Calculated properties

Task: estimate the DFT-r2SCAN result for an interstitial Au atom (Auᵢ) in Ta₆S (space group P1̄) (remark: with one S atom pushed out of its site).
Answer: volume change on inserting one Au atom 21.0 Å³

Task: estimate the DFT-r2SCAN result for Ga₂Zr₅Sb (space group Fmmm).
Answer: unit-cell edge length a 10.28 Å, length of lattice vector b 10.28 Å and cell length c 12.62 Å